With r2SCAN+rVV10 with HSE06 band edges, we obtain for As_S in orthorhombic CsCuS4 [P2_12_12_1, orthorhombic] (4a position (0.15, 0.36, 0.85), optimal growth conditions for forming this defect) a formation energy with Fermi level at valence band top (charge +1) of 0.43 eV, a formation energy with Fermi level at valence band top (charge 0) of 1.13 eV and a formation energy with Fermi level at valence band top (charge -1) of 2.61 eV. With r2SCAN with HSE06 band edges, we obtain for Mg_Na in triclinic NaPO3 [P-1, triclinic] (2i, frac. coords. 0.26 0.48 0.01, growth conditions minimizing the defect's E_form) (remark: further charges may be stable) a formation energy with Fermi level at valence band top (charge +1) of -3.02 eV. With r2SCAN+rVV10 with HSE06 band edges, we obtain for Mn_In in rhombohedral CdInPS [R3m, rhombohedral] (under the most favorable growth conditions for the defect) (remark: further charges may be stable) a formation energy with Fermi level at valence band top (charge -1) of 1.80 eV. Calculations on O on N's site in c-Zr3N4 [I-43d] (in equilibrium with the phases into which the crystal would decompose) with r2SCAN with HSE06 band edges (remark: further charges may be stable) yield a formation energy with Fermi level at valence band top (charge 0) of 1.05 eV. With r2SCAN with HSE06 band edges, we obtain for Ni_In in orthorhombic CaIn2S4 [Cccm, orthorhombic] (under the most favorable growth conditions for the defect) a formation energy with Fermi level at valence band top (charge -3) of 8.71 eV. Calculations on Cl_Si in trigonal Tb2SiCl2 [P-3m1, trigonal] (under the most favorable growth conditions for the defect) with r2SCAN+rVV10 with HSE06 band edges (remark: further charges may be stable; Its formation energy is below zero at every Fermi level, so either the crystal takes up this defect in bulk, or a competing phase that would limit it isn't listed) yield a formation energy with Fermi level at valence band top (charge +3) of -0.90 eV, a formation energy with Fermi level at valence band top (charge +2) of -0.79 eV, a formation energy with Fermi level at valence band top (charge +1) of -0.63 eV and a formation energy with Fermi level at valence band top (charge 0) of -0.45 eV. Calculations on I vacancy in Mg8B5N10I [Imma] (in the growth that favours it most) with r2SCAN with HSE06 band edges yield a formation energy with Fermi level at valence band top (charge +1) of -1.07 eV, a formation energy with Fermi level at valence band top (charge 0) of 1.90 eV and a formation energy with Fermi level at valence band top (charge -1) of 5.76 eV. With r2SCAN with HSE06 band edges, we obtain for In_Sn in tetragonal Sn2O(SO4) [P-42_1c, tetragonal] (Wyckoff 8e, fractional coordinates (0.02, 0.29, 0.76), defect formation energy minimized over allowed chemical potentials) a formation energy with Fermi level at valence band top (charge +3) of -2.11 eV, a formation energy with Fermi level at valence band top (charge +2) of -0.78 eV, a formation energy with Fermi level at valence band top (charge +1) of -0.21 eV, a formation energy with Fermi level at valence band top (charge 0) of 1.81 eV and a formation energy with Fermi level at valence band top (charge -1) of 3.50 eV.